Simulation summary

TeSeO6 in R-3 by r²SCAN+rVV10 => bulk modulus K 137 GPa
trigonal intermetallic TiV8W3 in P3m1, no. 156 by r²SCAN => bulk modulus K 225 GPa
tetragonal Cu2FeI4 (copper iron iodide) in I-42m, no. 121 by MACE-MPA-0 (machine-learned potential) => bulk modulus K 17 GPa
trigonal Cr4V2O9 (chromium vanadium oxide) in P-3c1, no. 165 by r²SCAN+U => bulk modulus K 230 GPa